Simulation summary

Calculations on Sr4FeOS4 (P63mc) with DFT-r2SCAN yield a volume of the conventional unit cell (Z = 2) of 482.0 Å³.

With PET-OMat-S (machine-learned potential), we obtain for Na4InRh3Se8 (R-3m) a volume of the conventional unit cell (hexagonal axes) of 1055 Å³ and a number of formula units Z of 3.

With GFN1-xTB (tight binding), we obtain for W3MoS8 (Pmm2) a volume of the conventional unit cell of 205.9 Å³, a number of formula units Z of 1 and a volume per atom of 17.16 Å³.

With DFT-HSE06, we obtain for MgZnSi2P4 (I-4) a volume of the conventional unit cell of 319.4 Å³ and a number of formula units Z of 2.

With DFT-HSE06, we obtain for Sr3Ga3Ge2NbO14 (P321) a volume of the conventional unit cell of 314.0 Å³ and a number of atoms in the cell of 23.

With r2SCAN+rVV10, we obtain for Cd(OH)Cl (R3m) a volume of the conventional unit cell (hexagonal axes, 12 atoms) of 177.6 Å³.

With DFT-r2SCAN, we obtain for Rh3Se4 (C2/m) a volume of the conventional unit cell (14 atoms) of 260.5 Å³.

With MACE-MPA-0 (machine-learned potential), we obtain for MgTa2O6 (Imm2) a volume of the conventional unit cell of 224.4 Å³, a number of atoms in the cell of 18 and a volume per atom of 12.47 Å³.

With DFT-PBE, we obtain for SrTaH3 (Pm-3m) a volume of the conventional unit cell of 61.20 Å³, a number of atoms in the cell of 5 and a volume per atom of 12.24 Å³.

Calculations on CdIn2GeP4 (Pmn21) with r2SCAN+rVV10 yield a volume of the conventional unit cell of 381.4 Å³ and a number of atoms in the cell of 16.

With DFT-PBEsol, we obtain for DyH3 (P63/mmc) a volume of the conventional unit cell of 73.31 Å³, a number of formula units Z of 2 and a volume per atom of 9.163 Å³.

Calculations on YSc2GaC (P4/mmm) with DFT-HSE06 yield a volume of the conventional unit cell (Z = 1) of 97.45 Å³.

With DFT-PBEsol, we obtain for LaRu2Si2N (I4/mmm) a volume of the conventional unit cell of 189.5 Å³ and a number of formula units Z of 2.

With PET-OMat-S (machine-learned potential), we obtain for NpPd2Ge2 (I4/mmm) a volume of the conventional unit cell of 186.4 Å³, a number of formula units Z of 2 and a volume per atom of 18.64 Å³.

With DFT-HSE06, we obtain for Zr3Au2Ga (P4/mmm) a volume of the conventional unit cell of 114.6 Å³, a number of formula units Z of 1 and a volume per atom of 19.09 Å³.

With PET-OMAD-S (machine-learned potential), we obtain for Ag4Hg2Sn2SeS3Te4 (Cm) a volume of the conventional unit cell (32 atoms) of 915.5 Å³.

With MACE-MPA-0 (machine-learned potential), we obtain for Al2AsSb (Pmn21) a volume of the conventional unit cell (8 atoms) of 210.5 Å³ and a volume per atom of 26.31 Å³.

Calculations on HfSnS4 (P21/c) with PET-OMat-S (machine-learned potential) yield a volume of the conventional unit cell of 275.1 Å³ and a number of atoms in the cell of 12.

With DFT-r2SCAN, we obtain for AlIn3Sb2Bi2 (Fmm2) a volume of the conventional unit cell of 1127 Å³ and a number of formula units Z of 4.

Calculations on MgCdHgTe3 (Cm) with PET-MAD-S 1.6+D3(BJ) (machine-learned potential) yield a volume of the conventional unit cell (Z = 2) of 409.2 Å³.

With r2SCANh, we obtain for SrFeO4 (P21/c) a volume of the conventional unit cell of 337.7 Å³, a number of formula units Z of 4 and a volume per atom of 14.07 Å³.

With DFT-r2SCAN, we obtain for AlCrP2O2N4 (Cm) a volume of the conventional unit cell (Z = 2) of 181.6 Å³.

With r2SCAN+D3, we obtain for Mg2Cu (Fddd) a volume of the conventional unit cell (Z = 16) of 829.0 Å³ and a volume per atom of 17.27 Å³.

With PET-OMAD-S+D3(BJ) (machine-learned potential), we obtain for CdI2-type HfSe2 a volume of the conventional unit cell (3 atoms) of 67.57 Å³ and a volume per atom of 22.52 Å³.